{"formula": "InGa3BAs5", "sg": "R3m", "xc": "MACE-MPA-0 (machine-learned potential)", "volume of the conventional unit cell (hexagonal axes, Z = 3) [Å³]": 689.5, "volume per atom [Å³]": 22.98}
{"formula": "ScNi2B2", "sg": "C2/c", "xc": "r²SCAN", "volume of the unit cell (20 atoms) [Å³]": 219.8}
{"formula": "BeZnS2", "sg": "P-4m2", "xc": "PET-OMat-S (machine-learned potential)", "cell volume [Å³]": 68.78, "number of atoms in the cell": 4}
{"formula": "Li3Ag3In2", "sg": "R3m", "xc": "r²SCAN", "unit cell volume (hexagonal axes) [Å³]": 421.7, "number of atoms in the cell": 24, "volume per atom [Å³]": 17.57}
{"formula": "CrMoN2", "sg": "P6_3/mmc", "xc": "PBE", "remark": "doubtful", "cell volume (Z = 2) [Å³]": 72.78, "volume per atom [Å³]": 9.098}
{"formula": "Ca2CuSi3", "sg": "Pmma", "xc": "PBE", "unit cell volume (12 atoms) [Å³]": 244.7}
{"formula": "WMoGeSi3", "sg": "Cm", "xc": "r²SCAN", "conventional cell volume [Å³]": 165.8, "number of formula units Z": 2, "volume per atom [Å³]": 13.81}
{"formula": "PtBi4", "sg": "P4/nbm", "xc": "r²SCAN+rVV10", "unit-cell volume (Z = 2) [Å³]": 279.6, "volume per atom [Å³]": 27.96}